{"compound": "Ca₂Pd₃PtGa₄", "space_group": "P4̄m2, #115", "method": "r2SCAN", "volume-specific absorption cross-section σ_abs/V of a small sphere in H₂O (400–700 nm) [μm²/μm³]": 31, "volume-specific absorption cross-section σ_abs/V of a small sphere in H₂O (700–1350 nm) [μm²/μm³]": 3.8}
{"compound": "Sc₅Sn", "space_group": "Cmmm, #65", "method": "r2SCAN", "formation enthalpy [eV/atom]": -0.30}
{"compound": "ZrIrIn", "space_group": "P6̄2m, #189", "method": "r2SCAN", "ρλ along the worst axis [×10⁻¹⁶ Ω m²]": 48.8, "degree of transport spin polarisation [%]": 15}
{"compound": "Sr₂NiRh₃Sb₄", "space_group": "P4̄m2, #115", "method": "r2SCAN", "per-atom electron population of the occupied Sb(5p) states": 3.6, "mean energy of the filled antimony 5p states measured from the Fermi level [eV]": -3.61}
{"compound": "N-site S at the interface of TiN(111) with GaN(101̄0)", "system": "3.03×10¹⁴ per cm²", "method": "r2SCAN", "remark": "a lone dopant may differ; an idealized interface; this method failed its lab check on Si and Ge", "dopant-induced shift of the electron Schottky barrier [eV]": -0.61}
{"compound": "(1 1 0)-oriented AgCd₂GaS₄ surface", "space_group": "I4̄2m, #121", "system": "top layer S, then 2 Cd, from the bulk band edges", "method": "HSE06", "surface EA [eV]": 4.46}
{"compound": "ZrGe₂/β-Ga₂O₃(100) metal-semiconductor junction", "method": "r²SCAN with HSE06 band edges", "remark": "this method failed its lab check", "E_c − E_F at the interface [eV]": 0.27, "E_F − E_v at the interface [eV]": 3.91}
{"compound": "BiSbOS₂", "space_group": "P4/nmm, #129", "system": "-3% biaxial strain in the (001) plane", "method": "rVV10", "lowest Γ-point phonon frequency excluding acoustic modes (imaginary reported as negative) [cm-1]": -102.1}